Q: What does r2SCAN with HSE06 band edges give for Sn replacing Bi in monoclinic Bi2(SeO3)3 (bismuth(III) selenite) (space group P21/c, No. 14) (crystallographic site 4e, x/a = 0.33, y/b = 0.13, z/c = 0.69)?
A: The zero-phonon line for electron capture in charge state 0 is 2.74 eV, the reorganization energy for electron capture by the q = 0 defect is 1.39 eV, the mean phonon energy E_ph for capture of an electron by the 0 charge state is 49 meV, the lower bound on the electron–phonon coupling strength (Huang–Rhys S) for electron capture at defect charge 0 is 28.0, the classical CC-diagram barrier to nonradiative electron trapping by a defect of charge 0 is 0.33 eV and the peak emission energy E_em for electron capture at charge 0 (if radiative) is 1.35 eV.

Task: estimate the r2SCAN with HSE06 band edges result for Cl replacing O in tetragonal Sc2WO6 (space group P42/mnm, No. 136) (4f site at (0.29, 0.29, 0)) (remark: further charges may be stable).
Answer: no-phonon line energy for hole trapping by the defect in charge state 0 3.20 eV, relaxation energy E_rel (hole capture, initial charge 0) 0.85 eV, mean energy of the phonons coupled to hole capture by a centre of charge 0 92 meV, lower limit of the Huang-Rhys parameter for hole capture at q = 0 9.2, classical hole capture barrier (q = 0) 1.64 eV and peak photon energy emitted if hole capture by the 0 charge state is radiative 2.36 eV